DFT results

Calculations on CdAl4P4Se (space group R3m) with GGA-PBEsol yield a lowest zone-centre optic mode frequency (negative when imaginary) of 39.04 cm⁻¹, an average electronic part of the relative permittivity of 8.209, a directionally averaged lattice thermal conductivity κ$_L$ at 300 K of 12.95 W m⁻¹ K⁻¹, a basal-plane (⊥ c) lattice thermal conductivity at T = 300 K of 17.39 W m⁻¹ K⁻¹, an isotopically pure lattice thermal conductivity κ$_{pure}$ at 300 K, averaged over x, y and z of 13.11 W m⁻¹ K⁻¹ and a zero-frequency electronic refractive index (directional average) of 2.865.
Calculations on NaSrCdBi (space group F$\bar{4}$3m) with vdW-DF2 yield a lowest zone-centre optic mode frequency (negative when imaginary) of 41.14 cm⁻¹.
With r²SCAN, we obtain for Sc$_2$PdCu (space group P4/mmm) a lowest zone-centre optic mode frequency (negative when imaginary) of 107.8 cm⁻¹.
Calculations on Cu1 Rh2 Ru1 Ta8 (space group I4/mmm, #139) (fixed Zr₈CuRuRh₂ cell) with r²SCAN yield a lowest zone-centre optic mode frequency (negative when imaginary) of -143.4 cm⁻¹.
With GGA-PBEsol, we obtain for InGa$_2$Al$_3$Sb$_6$ (space group P3m1) a lowest zone-centre optic mode frequency (negative when imaginary) of 26.30 cm⁻¹, a directionally averaged lattice thermal conductivity κ$_L$ at 300 K of 13.23 W m⁻¹ K⁻¹, a basal-plane (⊥ c) lattice thermal conductivity at T = 300 K of 15.39 W m⁻¹ K⁻¹ and an isotopically pure lattice thermal conductivity κ$_{pure}$ at 300 K, averaged over x, y and z of 13.38 W m⁻¹ K⁻¹.
Calculations on Y4ZnGa3 (space group P4/mmm) with PET-OMat-S (machine-learned potential) yield a lowest zone-centre optic mode frequency (negative when imaginary) of 62.98 cm⁻¹.
With GGA-PBEsol, we obtain for LuInO$_3$ (space group P2$_1$/m) a lowest zone-centre optic mode frequency (negative when imaginary) of 66.63 cm⁻¹, an average electronic part of the relative permittivity of 4.009 and a zero-frequency electronic refractive index (directional average) of 2.002.
With PET-OMAD-S (machine-learned potential), we obtain for MgSc$_5$N$_6$ (space group C2/m) a lowest zone-centre optic mode frequency (negative when imaginary) of 192.8 cm⁻¹.